Simulation summary

formula, space group, case, method, result
K2TlBi2F10, P4/mbm, -, G₀W₀@HSE06, lowest direct HSE06+G0W0 bandgap 4.78 eV
RuOsTe4, P2_1/c, start: HSE06, G₀W₀@HSE06, "lowest direct HSE06+G0W0 bandgap 0.59 eV; smallest vertical gap relative to the band gap E_g, both from HSE06-based G₀W₀ 0.13 eV"
ordered Hg0.5Zn0.5F2, P2/c, -, G₀W₀@HSE06, "lowest direct HSE06+G0W0 bandgap 5.87 eV; smallest vertical gap relative to the band gap E_g, both from HSE06-based G₀W₀ 0.31 eV"
BaSn2P2, R-3m, start: HSE06, G₀W₀@HSE06, "lowest direct HSE06+G0W0 bandgap 0.30 eV; smallest vertical gap relative to the band gap E_g, both from HSE06-based G₀W₀ 0.00 eV"